* InP₄N₇ (Pmn2₁): r2SCAN largest Pockels coefficient 2.50 pm/V, largest n3r 26.3 pm/V, largest n3r over the permittivity along the field 1.87 pm/V
* Ba₆PuO₈ (Fm3̄m): r2SCAN+U site moments (Pu) 3.59 μB
* ordered Sr₀.₂Ca₀.₈O (I4/m): HSE06 volume 14.5 Å³/atom
* Y₂Cr₂O₇ (I4₁/a): r2SCAN+U mean phonon frequency (Y) 162 cm-1, mean phonon frequency (Cr) 296 cm-1, mean phonon frequency (O) 432 cm-1
* Cs₃SrCr₂Cl₉ (C2): r2SCAN+U+rVV10 shifted to the HSE06 gap theoretical onset above band gap 0.02 eV, onset of direct absorption at 10 per μm 3.06 eV, direct absorption at 589 nm 0.00 per μm, efficiency of an ideal solar cell 0.5 μm thick by direct absorption 12.5 %
* Sr₅(PO₄)₃(OH) (P6₃): r2SCAN energy above hull 0.0 meV/atom, cohesive energy 5.71 eV/atom, density 4.07 g/cm³; vs measured: Sr5(PO4)3(OH) (apatite, P63/m): density = 4.09 g/cm³ (X-ray density, from lattice parameters)
* NaAgTc₂O₈ (P3̄m1): r2SCAN mean electron effective mass 5.80 m_e
* Sc₆ReO₁₂ (R3̄): r2SCAN sizes of spin moments (with spin-orbit coupling, Re) 0.40 μB
* Cs₂ZnH₄ (Pnma): r2SCAN energy above hull 0.0 meV/atom, cohesive energy 2.08 eV/atom, density 3.72 g/cm³
* Rb2Al2O(OH)6 (Aea2): r2SCAN shifted to the HSE06 gap refractive index at long wavelengths 1.51, electronic permittivity 2.29, refractive index at 589 nm 1.52, birefringence at long wavelengths 0.008, birefringence at 589 nm 0.008, Abbe number 72
* SrBi2O4 (R-3m), electrons: r2SCAN+SOC Seebeck coefficient at 600 K (doping 1e+18 per cm³) -764 μV/K, Seebeck coefficient at 600 K (doping 1e+19 per cm³) -566 μV/K, Seebeck coefficient at 600 K (doping 1e+20 per cm³) -367 μV/K, Seebeck coefficient at 600 K (doping 1e+21 per cm³) -169 μV/K
* MgS (P6₃mc), P63mc before relaxation: GW (G₀W₀@PBE) theoretical smallest direct gap 4.923 eV
* CaLaSi₂ (Pmc2₁): r2SCAN volume 24.8 Å³/atom
* SrAu₂Sn₂ (P2₁/m): r2SCAN elastic constant (C44) 19.4 GPa, elastic constant (C55) 19.8 GPa, elastic constant (C66) 18.3 GPa, elastic constant (C15) 8.4 GPa, elastic constant (C25) -5.2 GPa, elastic constant (C35) 0.2 GPa
* GaUI4 (C2/m): r2SCAN+rVV10 energy above hull 82 meV/atom, cohesive energy 3.35 eV/atom, density 5.36 g/cm³, formation energy with spin-orbit coupling -0.837 eV/atom
* W₃TeO₁₂ (P1): AMSET without the carriers' screening of phonons (r2SCAN's bands fitted to HSE06's, with spin-orbit coupling) mobility of electrons at 900 K by AMSET 6 cm²/(V s), peak power factor with electrons at 900 K by AMSET 3.4 μW/(cm K²), Seebeck coefficient with 10¹⁹ electrons per cm³ at 900 K by AMSET -363 μV/K, peak figure of merit with electrons at 900 K for an assumed lattice 0.22, mobility of electrons at 900 K by AMSET along the second-best axis 6 cm²/(V s), rate at which polar phonons scatter electrons in the pure crystal at 900 K 407.2 per ps